r²SCAN run on AlB6Ba7O18 (space group R-3) finished: total spin moment = 1.00 μB per formula unit
BEEF-vdW run on CaPd3 (space group Pm-3m) finished: net magnetic moment = 0.00 μB per formula unit
r²SCAN+U+rVV10 run on Cl4CsMn (space group P4/mmm) finished: net magnetic moment = 4.00 μB per formula unit
vdW-DF3-opt2 run on AgBiO2 (space group P21/m) finished: net moment per formula unit = 0.00 μB
r²SCAN run on Li3S4V (space group I-42m) finished: total magnetic moment per formula unit = 0.00 μB
r²SCAN run on GeSi7 (space group P-43m) finished: total magnetic moment = 0.00 μB per formula unit
r²SCAN+rVV10 run on Pd2Se (space group Pnma) finished: total spin moment per formula unit = 0.00 μB
r²SCANh run on BaH6RuV (space group Cc) finished: net magnetic moment = 0.00 μB/formula unit
r²SCAN run on HHfNi (space group P-1) finished: magnetic moment = 0.00 μB/formula unit
OFR2 run on B2 FeTi finished: total spin moment = 0.00 μB per formula unit
WC run on Cr2PPtW (space group P4/mmm) finished: total magnetic moment per formula unit = 0.00 μB
r²SCAN run on La5Si2Te (space group I4/mcm) finished: net moment = 2.63 μB/formula unit